DFT results

Ag$_{3}$In$_{2}$GaSe$_{6}$ in C2 | r²SCAN+rVV10 (remark: without LO-TO splitting) | highest zone-center phonon: 248 cm-1
CsLiHgTe$_{2}$ in I-4m2, Te interstitial (Te$_{\mathrm{i}}$) | r²SCAN+rVV10 with HSE06 band edges | unpaired electrons (charge +2): 0.00 | unpaired electrons (charge +1): 1 | unpaired electrons (charge 0): 0.00
Cr$_{2}$GaC in R-3m | r²SCAN | colour CIELAB (L*): 77 | colour CIELAB (a*): 2 | colour CIELAB (b*): 4 | colour CIELAB (C*): 5
Ta$_{3}$VMn$_{4}$ in P4/mmm | r²SCAN | nearest neighbours (V–Mn): 2.59 Å | nearest neighbours (Ta–Mn): 2.62 Å